Q: What does DFT (r2SCAN) give for RbCr3S5 in C2/m (at 600 K)?
A: The phonon frequency below which 50% of the heat is carried is 89 cm^-1 and the phonon frequency below which 90% of the heat is carried is 191 cm^-1.